Calculated properties

Within r2SCAN meta-GGA, AlNb in No. 63 is found to have a lowest optical phonon at the zone centre (negative if imaginary) of 125.7 cm⁻¹. Within PET-OMat-S+D3(BJ) (machine-learned potential), GaInS3 in No. 36 is found to have a lowest optical phonon at the zone centre (negative if imaginary) of 39.92 cm⁻¹. BiIn2SbTe6 in No. 6 was studied in rVV10, where its lowest optical phonon at the zone centre (negative if imaginary) equals 28.82 cm⁻¹. Within MACE-MPA-0+D3(BJ) (machine-learned potential), BrSSc in No. 12 is found to have a lowest optical phonon at the zone centre (negative if imaginary) of 44.84 cm⁻¹. Within GGA-PBEsol, AsBaBrCa in No. 166 is found to have a lowest optical phonon at the zone centre (negative if imaginary) of 46.91 cm⁻¹, a mean electronic relative permittivity of 5.563, a mean lattice thermal conductivity at 300 K of 0.897 W/(m K), a lattice thermal conductivity across the c axis at 300 K of 0.909 W/(m K), a lattice thermal conductivity along the c axis at 300 K of 0.873 W/(m K) and a mean lattice thermal conductivity at 300 K with a single isotope of each element of 0.899 W/(m K). Within HSE06 hybrid DFT, Ta3Ir5 in Amm2 is found to have a lowest optical phonon at the zone centre (negative if imaginary) of 83.74 cm⁻¹. Within r2SCAN+rVV10, I6NiSr2 in No. 12 is found to have a lowest optical phonon at the zone centre (negative if imaginary) of -34.30 cm⁻¹. Ag6AuPtSc4 in No. 107 was studied in PET-OMat-S (machine-learned potential), where its lowest optical phonon at the zone centre (negative if imaginary) equals 47.18 cm⁻¹. AuGeO5Ta in No. 15 (at the lattice parameters of AgGeTaO5) was studied in r2SCAN meta-GGA, where its lowest optical phonon at the zone centre (negative if imaginary) equals -98.43 cm⁻¹, its mean electronic relative permittivity equals 4.857 and its long-wavelength refractive index (mean over directions) equals 2.204. CuIn2PSe2 in No. 119 was studied in GGA-PBEsol, where its lowest optical phonon at the zone centre (negative if imaginary) equals 48.77 cm⁻¹. Within PET-MAD-S 1.6 (machine-learned potential), MgHg2Zn3S6 in P3m1 (at 0.5 GPa) is found to have a lowest optical phonon at the zone centre (negative if imaginary) of 20.56 cm⁻¹. YBaCuFeO5 in P4mm was studied in PET-OMat-S (machine-learned potential) (remark: not the ground state), where its lowest optical phonon at the zone centre (negative if imaginary) equals 84.55 cm⁻¹.